orthorhombic Ta4WMo3 (Pmmm) by r2SCAN => electronic density of states N(E_F) with SO coupling 0.67 per eV per atom
tetragonal Rb4Np3S10 (I4/mmm) by r2SCAN+rVV10 => electronic density of states N(E_F) with SO coupling 0.44 per eV per atom
trigonal Sr3Fe2PtO9 (P-3m1) by r2SCAN+U => electronic density of states N(E_F) with SO coupling 0.37 per eV per atom
orthorhombic HfNb2Mo (Immm) by r2SCAN => electronic density of states N(E_F) with SO coupling 1.02 per eV per atom
CaNi2Sn (P63/mmc) by r2SCAN => electronic density of states N(E_F) with SO coupling 0.53 per eV per atom
tetragonal HfNiPd2 (P4/mmm) by r2SCAN => electronic density of states N(E_F) with SO coupling 0.13 per eV per atom
rhombohedral PtAlO2 (R-3m) by r2SCAN => electronic density of states N(E_F) with SO coupling 0.11 per eV per atom, spin-orbit-corrected cohesive energy E_coh 5.80 eV/atom
orthorhombic BaPtZn (Pnma) by r2SCAN => electronic density of states N(E_F) with SO coupling 0.33 per eV per atom
cubic HfZrRuRh (F-43m) by r2SCAN => electronic density of states N(E_F) with SO coupling 0.77 per eV per atom, spin-orbit-corrected cohesive energy E_coh 6.54 eV/atom
Li3Sc2HfS6 (C2/m) by r2SCAN => electronic density of states N(E_F) with SO coupling 0.29 per eV per atom, spin-orbit-corrected cohesive energy E_coh 4.94 eV/atom
tetragonal ScCuBi2 (P4/nmm) by r2SCAN => electronic density of states N(E_F) with SO coupling 0.33 per eV per atom
tetragonal CuPtTaO6 (P4_2nm) by r2SCAN+U => electronic density of states N(E_F) with SO coupling 0.33 per eV per atom
orthorhombic Hf3FeZn (Fmmm) by r2SCAN => electronic density of states N(E_F) with SO coupling 0.93 per eV per atom, spin-orbit-corrected cohesive energy E_coh 4.89 eV/atom
orthorhombic MnSn2S4 (Cmmm) by r2SCAN => electronic density of states N(E_F) with SO coupling 0.45 per eV per atom
orthorhombic NbIr5 (Cmmm) by r2SCAN => electronic density of states N(E_F) with SO coupling 0.55 per eV per atom, spin-orbit-corrected cohesive energy E_coh 6.80 eV/atom
trigonal PdPt2Te6 (P-31m) by r2SCAN+rVV10 => electronic density of states N(E_F) with SO coupling 0.41 per eV per atom
monoclinic Pt4CuSn (C2/m) by r2SCAN => electronic density of states N(E_F) with SO coupling 0.44 per eV per atom
tetragonal Sc2Pt9Zn (P4/mmm) by r2SCAN => electronic density of states N(E_F) with SO coupling 0.76 per eV per atom, spin-orbit-corrected cohesive energy E_coh 5.50 eV/atom
monoclinic Ti4Au2In5 (P2/m) by r2SCAN => electronic density of states N(E_F) with SO coupling 0.44 per eV per atom
monoclinic Ba4TeSeAt2 (P2/m) by r2SCAN+rVV10 => electronic density of states N(E_F) with SO coupling 0.52 per eV per atom
Ce5UN6 (C2/m) by r2SCAN => electronic density of states N(E_F) with SO coupling 0.53 per eV per atom
orthorhombic Sr6Pt11Sn12 (Ibam) by r2SCAN => electronic density of states N(E_F) with SO coupling 0.41 per eV per atom
Sr3BiTe4 (I4/mmm) by r2SCAN+rVV10 => electronic density of states N(E_F) with SO coupling 0.10 per eV per atom
tetragonal Ni4Pt15Cu (P4/mmm) by r2SCAN => electronic density of states N(E_F) with SO coupling 1.21 per eV per atom, spin-orbit-corrected cohesive energy E_coh 5.05 eV/atom